First-principles data

AuIn2SnBi in P3m1, trigonal, biaxial ε∥ = +3%, (0001) plane / BLYP (remark: doubtful) / strain energy: 3.214 meV/atom
LaSc5O9 in Cm, -2.4% uniaxial strain along [010] / PBEsol / strain energy: 4.790 meV/atom / uniaxial stress (+ tensile, − compressive): -5.529 GPa
Mg2Hg2SSe3 in P3m1, trigonal, biaxial ε∥ = -2%, (10-10) plane / PBEsol / strain energy: 4.347 meV/atom / average in-plane stress (tensile positive): -1.289 GPa